Within r²SCAN, the neutral boron vacancy in CrB-type MoB (B-rich limit) is found to have a formation energy of 1.13 eV.
Within r²SCAN, Ru3Ge7 (Im-3m, no. 229) is found to have an incompressibility of 147 GPa.
SiC (P3m1) (+0.75% shear strain between [11-20] and [0001]) was studied in GFN1-xTB (tight binding), where its calculated min. direct gap equals 2.912 eV. Measurements on unstrained SiC (cubic, F-43m) find a smallest direct gap of 6.0 eV (300 K).
Within r2SCAN+rVV10, HgH (Fddd, no. 70) is found to have a real part of the dielectric constant at a wavelength of 633 nm of 5.5 and an imaginary part of the relative permittivity at 633 nm of 20.
Cd2HgZnSe3S (Pmm2) was studied in MACE-MPA-0 (machine-learned potential), where its incompressibility equals 44 GPa.
Within HSE06 + SOC, conduction-band electrons in SrZnCl4 (I41/a, no. 88) is found to have a thermopower at 300 K for a doping level of 1e+18 cm⁻³ of -377 μV K⁻¹, a thermopower at 300 K for a doping level of 1e+19 cm⁻³ of -189 μV K⁻¹, a thermopower at 300 K for a doping level of 1e+20 cm⁻³ of -57 μV K⁻¹ and a thermopower at 300 K for a doping level of 1e+21 cm⁻³ of -51 μV K⁻¹.
KRb3Mg4Bi4 (I4mm, no. 107) was studied in r²SCAN, where its V/N equals 35.5 Å3/atom.
KMgSb (P4/nmm) was studied in r²SCAN (remark: without LO-TO splitting), where its highest-frequency Γ mode without LO–TO splitting equals 269 1/cm.
Within r²SCAN, BaSc2Pd9 (R-3m) is found to have an interband part of Im ε(ω) at a photon energy of 0.5 eV of 51, an interband part of Im ε(ω) at a photon energy of 0.75 eV of 40, an interband part of Im ε(ω) at a photon energy of 1 eV of 38, an interband part of Im ε(ω) at a photon energy of 1.25 eV of 36, an interband part of Im ε(ω) at a photon energy of 1.5 eV of 34 and an interband part of Im ε(ω) at a photon energy of 2 eV of 21.
Valence-band holes in Sr2Ge3O8 (C2/m, no. 12) was studied in r2SCAN + SOC, where its thermopower at 600 K for a doping level of 1e+18 cm⁻³ equals 812 μV K⁻¹, its thermopower at 600 K for a doping level of 1e+19 cm⁻³ equals 613 μV K⁻¹, its thermopower at 600 K for a doping level of 1e+20 cm⁻³ equals 415 μV K⁻¹ and its thermopower at 600 K for a doping level of 1e+21 cm⁻³ equals 215 μV K⁻¹.
NaHg2GaS4 (I-42m, no. 121) (using the AgHg2GaS4 cell parameters) was studied in PET-OMat-S (machine-learned potential), where its lowest zone-centre optic mode frequency (negative when imaginary) equals 28.09 1/cm.
Within r2SCAN+rVV10, La2NiInC (P4/mmm) is found to have a V/N of 22.3 Å3/atom.
Within HSE, NbNi (Pmma) (+2.4% uniaxial strain along [001]) is found to have a DOS within ~0.2 eV of E_F of 0.624 states/eV per atom.
Within r2SCAN+U, MgCo4O8 (R3m, no. 160) is found to have a cobalt 3d occupation number per atom of 7.0, a normalized first moment of the occupied Co 3d projected density of states about the VBM of -3.20 eV, an oxygen 2p occupation number per atom of 5.0 and a normalized first moment of the occupied O 2p projected density of states about the VBM of -3.17 eV.
Interstitial H in HfSnO4 (Cmmm) (in the growth that favours it most) was studied in r2SCAN with HSE06 band edges, where its formation energy at the VBM for charge state +1 equals -1.87 eV, its formation energy at the VBM for charge state 0 equals 2.22 eV and its formation energy at the VBM for charge state -1 equals 6.89 eV.
Within r2SCAN+U, Y2Ni2O7 (Fd-3m, no. 227) is found to have an electron effective mass m* of 1.00 m_e.
Ir2ZnIn2 (C2/c, no. 15) was studied in r²SCAN, where its interband part of Im ε(ω) at a photon energy of 3 eV equals 12 and its interband part of Im ε(ω) at a photon energy of 5 eV equals 11.
bowieite (Rh2S3) was studied in SCAN, where its ΔE_f equals -0.65 eV per atom. When it is measured, the formation enthalpy is -243 kJ/mol (orthorhombic, 298 K).
Within HSE, Na2InUBr8 (P2/m, no. 10) is found to have a calculated E_g^dir of 1.15 eV.
Within r2SCAN+rVV10, Bi3GaSe6 (P21/m) is found to have a ΔE_f of -0.44 eV per atom.
Cs2CeMg3Cl12 (R-3m, no. 166) was studied in r2SCAN+rVV10, where its ΔE_f equals -2.23 eV per atom.
The selenium vacancy in ordered ZnSe0.25S0.75 (R3m, no. 160) was studied in DD-RSH-CAM (remark: further charges may be stable), where its (2+/0) thermodynamic transition level above the valence band edge equals 1.41 eV, its (2+/0) thermodynamic transition level below the conduction band edge equals 1.93 eV, its (0/2−) thermodynamic transition level above the valence band edge equals 3.07 eV and its (0/2−) thermodynamic transition level below the conduction band edge equals 0.27 eV.
Within PBEsol+DMFT at 600 K with a fixed double counting, Fe5Ga2Si (C2/m) (double counting: fixed, bands: pbesol, kelvin: 600) is found to have a magnetic-ion contribution to the states at the poorer edge of the DMFT gap (0 if there is no gap or a wide band sets it) of 0.00 %.
The silicon vacancy neighboring arsenic replacing silicon in α-quartz SiO2 was studied in HSE (remark: As_Si–v_Si(-1) has rearranged away from the named sites; the host may rearrange around As_Si–v_Si(-1)), where its total magnetic moment in charge state -1 equals 0 μ_B.
Within r2SCAN with HSE06 band edges, nitrogen replacing oxygen in Sr2GeO4 (Pna21, no. 33) (at (0.25, 0.51, 0.36) on Wyckoff site 4a, growth optimized to form this defect) is found to have a formation energy for E_F in the middle of the band gap of 2.29 eV.
Within r2SCAN+D4, CdGaBiSe (P63mc, no. 186) is found to have a V/N of 30.0 Å3/atom.
Hf3SnO8 (P1, no. 1) was studied in HSE, where its calculated energy band gap equals 5.34 eV.
Valence-band holes in SrHfSiO5 (C2/c, no. 15) was studied in r2SCAN + SOC, where its thermopower at 900 K for a doping level of 1e+18 cm⁻³ equals 789 μV K⁻¹, its thermopower at 900 K for a doping level of 1e+19 cm⁻³ equals 590 μV K⁻¹, its thermopower at 900 K for a doping level of 1e+20 cm⁻³ equals 392 μV K⁻¹ and its thermopower at 900 K for a doping level of 1e+21 cm⁻³ equals 192 μV K⁻¹.
Within r2SCAN+D4, a freestanding sheet of LaI3 (Cmcm, no. 63) (3 ML) is found to have a cleavage energy E_cl of 0.18 J m⁻².
The (101) surface of ZrMoO4 (I41/amd, no. 141) was studied in r²SCAN (remark: perhaps lowered by a distortion), where its surface energy γ equals 1.24 J m⁻².
C18H28N2O9 (C2) was studied in r2SCAN+rVV10, where its energy above hull (E_hull) equals 223 meV/atom, its cohesive energy equals 4.56 eV per atom and its crystal density equals 1.41 g/cm^3.
Within r²SCAN, Mn3Co5 (Cmmm, no. 65) is found to have a real part of the dielectric constant at a wavelength of 633 nm of -7.1 and an imaginary part of the relative permittivity at 633 nm of 21.